First-principles data

ordered Ba$_{0.5}$Ca$_{0.5}$Te$_{2}$ in P4/nbm, No. 125, at 300 K / r2SCAN+rVV10 / lattice thermal conductivity (κ$_{l}$) along [100]: 1.5 W/(m·K) / lattice thermal conductivity κ$_{l}$ in the b direction: 1.5 W/(m·K) / c-axis lattice thermal conductivity: 1.2 W/(m·K)
α-oxovanadium(IV) sulfate in P4/n, No. 85, at 300 K / r2SCAN+U+rVV10 / lattice thermal conductivity (κ$_{l}$) along [100]: 18 W/(m·K) / lattice thermal conductivity κ$_{l}$ in the b direction: 18 W/(m·K) / c-axis lattice thermal conductivity: 5.5 W/(m·K)
AgLi$_{2}$S$_{4}$Sb in I-4, No. 82, at 300 K / DFT (r2SCAN) / lattice thermal conductivity (κ$_{l}$) along [100]: 1.5 W/(m·K) / lattice thermal conductivity κ$_{l}$ in the b direction: 1.5 W/(m·K) / c-axis lattice thermal conductivity: 1.6 W/(m·K)
double half-Heusler InNi$_{2}$SbTi$_{2}$, at 600 K / DFT (r2SCAN) / phonon thermal conductivity: 6.8 W/(m·K) / phonon thermal conductivity of the isotopically pure crystal: 6.9 W/(m·K) / lattice thermal conductivity of a polycrystal with 100 nm grains: 4.5 W/(m·K) / lattice contribution to the thermal diffusivity: 2.9 mm²/s / isochoric heat capacity per unit volume: 2.37 MJ/(m³ K) / mode-heat-capacity-weighted average anharmonic linewidth as a percentage of frequency: 1.4
Ga$_{4}$GeSb$_{2}$Te in I-42m, No. 121, at 300 K / r2SCAN+rVV10 / lattice thermal conductivity (κ$_{l}$) along [100]: 14 W/(m·K) / lattice thermal conductivity κ$_{l}$ in the b direction: 14 W/(m·K) / c-axis lattice thermal conductivity: 12 W/(m·K)
CrGeMnO$_{6}$ in P4$_{2}$nm, No. 102, at 300 K / r2SCAN+U / lattice thermal conductivity (κ$_{l}$) along [100]: 23 W/(m·K) / lattice thermal conductivity κ$_{l}$ in the b direction: 23 W/(m·K) / c-axis lattice thermal conductivity: 28 W/(m·K)
AgGaGeO4 in I-4, at 300 K / DFT (r2SCAN) / phonon thermal conductivity: 2.5 W/(m·K) / phonon thermal conductivity of the isotopically pure crystal: 2.5 W/(m·K) / lattice thermal conductivity of a polycrystal with 100 nm grains: 1.9 W/(m·K) / lattice contribution to the thermal diffusivity: 1.2 mm²/s / isochoric heat capacity per unit volume: 2.14 MJ/(m³ K) / mode-heat-capacity-weighted average anharmonic linewidth as a percentage of frequency: 3.3
UVO5 in Pbcm, at 300 K / r2SCAN+U / lattice thermal conductivity (κ$_{l}$) along [100]: 9.3 W/(m·K) / lattice thermal conductivity κ$_{l}$ in the b direction: 3.3 W/(m·K) / c-axis lattice thermal conductivity: 6.5 W/(m·K)
BeCu$_{2}$SnTe$_{4}$ in I-4, No. 82, at 300 K / r2SCAN+rVV10 / phonon thermal conductivity: 9.3 W/(m·K) / phonon thermal conductivity of the isotopically pure crystal: 9.6 W/(m·K) / lattice thermal conductivity of a polycrystal with 100 nm grains: 4.2 W/(m·K) / lattice contribution to the thermal diffusivity: 6.4 mm²/s / isochoric heat capacity per unit volume: 1.46 MJ/(m³ K) / mode-heat-capacity-weighted average anharmonic linewidth as a percentage of frequency: 1.0
La$_{3}$O$_{6}$Pd in R-3, No. 148, at 600 K / DFT (r2SCAN) / phonon thermal conductivity: 2.7 W/(m·K) / phonon thermal conductivity of the isotopically pure crystal: 2.7 W/(m·K) / lattice thermal conductivity of a polycrystal with 100 nm grains: 2.0 W/(m·K) / lattice contribution to the thermal diffusivity: 1.0 mm²/s / isochoric heat capacity per unit volume: 2.56 MJ/(m³ K) / mode-heat-capacity-weighted average anharmonic linewidth as a percentage of frequency: 4.9
P$_{2}$S$_{3}$Se$_{3}$Sn in R3, No. 146, at 600 K / r2SCAN+rVV10 / phonon thermal conductivity: 1.6 W/(m·K) / phonon thermal conductivity of the isotopically pure crystal: 1.6 W/(m·K) / lattice thermal conductivity of a polycrystal with 100 nm grains: 1.2 W/(m·K) / lattice contribution to the thermal diffusivity: 0.99 mm²/s / isochoric heat capacity per unit volume: 1.63 MJ/(m³ K) / mode-heat-capacity-weighted average anharmonic linewidth as a percentage of frequency: 3.4
EuF$_{7}$Sn in P2$_{1}$, No. 4, at 300 K / DFT (r2SCAN) / lattice thermal conductivity (κ$_{l}$) along [100]: 0.88 W/(m·K) / lattice thermal conductivity κ$_{l}$ in the b direction: 1.1 W/(m·K) / c-axis lattice thermal conductivity: 0.83 W/(m·K)
CuScZrS4 in Imma, at 300 K / DFT (r2SCAN) / phonon thermal conductivity: 5.2 W/(m·K) / phonon thermal conductivity of the isotopically pure crystal: 5.2 W/(m·K) / lattice thermal conductivity of a polycrystal with 100 nm grains: 2.7 W/(m·K) / lattice contribution to the thermal diffusivity: 2.8 mm²/s / isochoric heat capacity per unit volume: 1.85 MJ/(m³ K) / mode-heat-capacity-weighted average anharmonic linewidth as a percentage of frequency: 2.5
Au3SnP7 in P21/m, at 600 K / DFT (r2SCAN) / phonon thermal conductivity: 0.74 W/(m·K) / phonon thermal conductivity of the isotopically pure crystal: 0.74 W/(m·K) / lattice thermal conductivity of a polycrystal with 100 nm grains: 0.60 W/(m·K) / lattice contribution to the thermal diffusivity: 0.36 mm²/s / isochoric heat capacity per unit volume: 2.06 MJ/(m³ K) / mode-heat-capacity-weighted average anharmonic linewidth as a percentage of frequency: 5.3
Li2CoSnS4 in Pc, at 300 K / DFT (r2SCAN) / lattice thermal conductivity (κ$_{l}$) along [100]: 9.2 W/(m·K) / lattice thermal conductivity κ$_{l}$ in the b direction: 8.2 W/(m·K) / c-axis lattice thermal conductivity: 8.1 W/(m·K)
Co3InSnS2 in R-3m, at 300 K / DFT (r2SCAN) / lattice thermal conductivity (κ$_{l}$) along [100]: 5.8 W/(m·K) / lattice thermal conductivity κ$_{l}$ in the b direction: 5.8 W/(m·K) / c-axis lattice thermal conductivity: 3.4 W/(m·K)
Gd$_{7}$O$_{12}$ in R-3, No. 148, at 600 K / DFT (r2SCAN) (remark: metallic, and in good metals electrons carry most of the heat; the lattice part leaves out scattering by electrons, so may be too high) / lattice thermal conductivity (κ$_{l}$) along [100]: 1.8 W/(m·K) / lattice thermal conductivity κ$_{l}$ in the b direction: 1.8 W/(m·K) / c-axis lattice thermal conductivity: 1.9 W/(m·K)
beta-dizirconium oxide phosphate, at 600 K / DFT (r2SCAN) / phonon thermal conductivity: 2.9 W/(m·K) / phonon thermal conductivity of the isotopically pure crystal: 2.9 W/(m·K) / lattice thermal conductivity of a polycrystal with 100 nm grains: 2.5 W/(m·K) / lattice contribution to the thermal diffusivity: 1.1 mm²/s / isochoric heat capacity per unit volume: 2.70 MJ/(m³ K) / mode-heat-capacity-weighted average anharmonic linewidth as a percentage of frequency: 4.6
MgO$_{6}$SnTe in P-31c, No. 163, at 300 K / DFT (r2SCAN) / lattice thermal conductivity (κ$_{l}$) along [100]: 11 W/(m·K) / lattice thermal conductivity κ$_{l}$ in the b direction: 11 W/(m·K) / c-axis lattice thermal conductivity: 4.4 W/(m·K)
ordered Hf$_{0.75}$Zr$_{0.25}$O$_{2}$ in I-42m, No. 121, at 300 K / DFT (r2SCAN) / lattice thermal conductivity (κ$_{l}$) along [100]: 3.3 W/(m·K) / lattice thermal conductivity κ$_{l}$ in the b direction: 3.3 W/(m·K) / c-axis lattice thermal conductivity: 2.9 W/(m·K)
AlN$_{2}$Ti in P4/mmm, No. 123, at 600 K / DFT (r2SCAN) (remark: metallic, and in good metals electrons carry most of the heat; by r2SCAN, their part is 55 W/(m K) at 300 K; the lattice part leaves out scattering by electrons, so may be too high) / lattice thermal conductivity (κ$_{l}$) along [100]: 12 W/(m·K) / lattice thermal conductivity κ$_{l}$ in the b direction: 12 W/(m·K) / c-axis lattice thermal conductivity: 10 W/(m·K)
ordered BeSe$_{0.5}$S$_{0.5}$ in I-42d, No. 122, at 300 K / DFT (r2SCAN) / lattice thermal conductivity (κ$_{l}$) along [100]: 52 W/(m·K) / lattice thermal conductivity κ$_{l}$ in the b direction: 52 W/(m·K) / c-axis lattice thermal conductivity: 61 W/(m·K)
Mn2Ge in P63/mmc, at 600 K / DFT (r2SCAN) (remark: metallic, and in good metals electrons carry most of the heat; the lattice part leaves out scattering by electrons, so may be too high) / lattice thermal conductivity (κ$_{l}$) along [100]: 1.9 W/(m·K) / lattice thermal conductivity κ$_{l}$ in the b direction: 1.9 W/(m·K) / c-axis lattice thermal conductivity: 3.2 W/(m·K)
Ca$_{5}$MgSe$_{6}$ in C2/m, No. 12, at 600 K / r2SCAN+rVV10 / phonon thermal conductivity: 3.2 W/(m·K) / phonon thermal conductivity of the isotopically pure crystal: 3.2 W/(m·K) / lattice thermal conductivity of a polycrystal with 100 nm grains: 2.4 W/(m·K) / lattice contribution to the thermal diffusivity: 1.9 mm²/s / isochoric heat capacity per unit volume: 1.64 MJ/(m³ K) / mode-heat-capacity-weighted average anharmonic linewidth as a percentage of frequency: 5.1
FO$_{3}$VZn in P2$_{1}$/m, No. 11, at 300 K / DFT (r2SCAN) / lattice thermal conductivity (κ$_{l}$) along [100]: 2.0 W/(m·K) / lattice thermal conductivity κ$_{l}$ in the b direction: 2.8 W/(m·K) / c-axis lattice thermal conductivity: 2.5 W/(m·K)
gallium antimonate (GaSbO$_{4}$) in Cmmm, No. 65, at 600 K / DFT (r2SCAN) / lattice thermal conductivity (κ$_{l}$) along [100]: 16 W/(m·K) / lattice thermal conductivity κ$_{l}$ in the b direction: 8.4 W/(m·K) / c-axis lattice thermal conductivity: 19 W/(m·K)
Cu$_{2}$O$_{5}$Sr$_{3}$ in Immm, No. 71, at 300 K / DFT (r2SCAN) / phonon thermal conductivity: 7.3 W/(m·K) / phonon thermal conductivity of the isotopically pure crystal: 7.4 W/(m·K) / lattice thermal conductivity of a polycrystal with 100 nm grains: 4.9 W/(m·K) / lattice contribution to the thermal diffusivity: 2.9 mm²/s / isochoric heat capacity per unit volume: 2.55 MJ/(m³ K) / mode-heat-capacity-weighted average anharmonic linewidth as a percentage of frequency: 2.3
Bi$_{2}$BrO$_{4}$Tm in P4/mmm, No. 123, at 600 K / DFT (r2SCAN) / phonon thermal conductivity: 3.1 W/(m·K) / phonon thermal conductivity of the isotopically pure crystal: 3.1 W/(m·K) / lattice thermal conductivity of a polycrystal with 100 nm grains: 2.6 W/(m·K) / lattice contribution to the thermal diffusivity: 1.3 mm²/s / isochoric heat capacity per unit volume: 2.32 MJ/(m³ K) / mode-heat-capacity-weighted average anharmonic linewidth as a percentage of frequency: 6.7
hexagonal RbZnF3 in P63/mmc, at 300 K / DFT (r2SCAN) / phonon thermal conductivity: 2.0 W/(m·K) / phonon thermal conductivity of the isotopically pure crystal: 2.0 W/(m·K) / lattice thermal conductivity of a polycrystal with 100 nm grains: 1.7 W/(m·K) / lattice contribution to the thermal diffusivity: 0.76 mm²/s / isochoric heat capacity per unit volume: 2.60 MJ/(m³ K) / mode-heat-capacity-weighted average anharmonic linewidth as a percentage of frequency: 4.6
As$_{2}$In$_{2}$ORb$_{2}$ in C2/m, No. 12, at 300 K / r2SCAN+rVV10 / phonon thermal conductivity: 2.0 W/(m·K) / phonon thermal conductivity of the isotopically pure crystal: 2.0 W/(m·K) / lattice thermal conductivity of a polycrystal with 100 nm grains: 1.5 W/(m·K) / lattice contribution to the thermal diffusivity: 1.4 mm²/s / isochoric heat capacity per unit volume: 1.45 MJ/(m³ K) / mode-heat-capacity-weighted average anharmonic linewidth as a percentage of frequency: 5.0
MoNi4 in I4/m, at 600 K / DFT (r2SCAN) (remark: metallic, and in good metals electrons carry most of the heat; by r2SCAN, their part is 22 W/(m K) at 300 K; the lattice part leaves out scattering by electrons, so may be too high) / phonon thermal conductivity: 9.4 W/(m·K) / phonon thermal conductivity of the isotopically pure crystal: 10 W/(m·K) / lattice thermal conductivity of a polycrystal with 100 nm grains: 8.2 W/(m·K) / lattice contribution to the thermal diffusivity: 2.6 mm²/s / isochoric heat capacity per unit volume: 3.58 MJ/(m³ K) / mode-heat-capacity-weighted average anharmonic linewidth as a percentage of frequency: 1.4
Ba2Sr(BO3)2 in R-3m, at 300 K / DFT (r2SCAN) / lattice thermal conductivity (κ$_{l}$) along [100]: 1.5 W/(m·K) / lattice thermal conductivity κ$_{l}$ in the b direction: 1.5 W/(m·K) / c-axis lattice thermal conductivity: 1.5 W/(m·K)